Crystal  Functional  Interface energy [J/m²]
CoSn<sub>2</sub>/6H-SiC (0001) Schottky junction  DFT (r2SCAN)  1.27